r²SCAN+rVV10 run on orthorhombic FrCuPaS3 (Cmcm, No. 63) finished: energy above hull = 0.0 meV/atom, density = 6.24 g/cm³, formation energy with spin-orbit coupling = -1.523 eV/atom
r2SCAN run on hexagonal Cu4(NH3)(CN2)2 (P63mc, No. 186) finished: energy above hull = 180 meV/atom, cohesive energy = 4.34 eV/atom, density = 3.90 g/cm³
r²SCAN+rVV10 run on hexagonal RbYSeS (P63mc, No. 186) finished: energy above hull = 7 meV/atom, cohesive energy = 4.84 eV/atom, density = 4.16 g/cm³
r2SCAN run on tetragonal Li2CaPaF8 (I-4, No. 82) finished: energy above hull = 0.0 meV/atom, cohesive energy = 5.42 eV/atom, density = 4.81 g/cm³, formation energy with spin-orbit coupling = -3.861 eV/atom